| Crystal | Space group | Method | Remark | Result |
|---|---|---|---|---|
| Ba1 Sc2 Se6 Zr1 | R$\bar{3}$ | r2SCAN+rVV10 | - | magnetic moment 0.00 μB per formula unit |
| RhCo | R-3m | PBEsol | doubtful; another spin order may be lower | magnetic moment 2.11 μB per formula unit |
| aluminium phosphate | I4$_1$/amd | r2SCAN | - | magnetic moment per formula unit 0.00 μB |
| Cu2 O4 Si1 | I4$_1$/amd | PBEsol | other calculations of this phase find no net moment | magnetic moment 1.90 μB/formula unit |
| InN | F-43m | r2SCAN+rVV10 | - | total spin moment per formula unit 0.00 μB |
| TiSi6(BH4)4F24 | C2 | r2SCAN | - | total spin moment per formula unit 0.00 μB |
| La1 Pt2 Si1 | Amm2 | r2SCAN | - | magnetic moment 0.00 μB per formula unit |
| Ce1 Ni1 Sn1 | Pnma | r2SCAN | - | total spin moment per formula unit 0.00 μB |
| Fe1 Ge2 Hf1 | Pbam | r2SCAN | - | total spin moment 0.00 μB/formula unit |
| C$_9$H$_{13}$ClCuN$_2$O$_3$ | P2$_1$ | r2SCAN+rVV10 | - | magnetic moment 1.00 μB/formula unit |
| O6 Ru1 Sr2 Zr1 | P4/mmm | SCAN | doubtful | magnetic moment per formula unit 0.00 μB |
| VCl$_2$·2H$_2$O | P2$_1$ | r2SCAN+rVV10 | - | total magnetic moment 0.00 μB/formula unit |